Computed values

Formula & Space group & Theory & Mean separation ⟨d⟩ between vanadium and its 4 closest neighbors [Å] & Mean separation ⟨d⟩ between niobium and its 4 closest neighbors [Å] \\
\hline
Ca3NbO8V & Cm, monoclinic & HSE06 hybrid DFT & 1.707 & 1.831 \\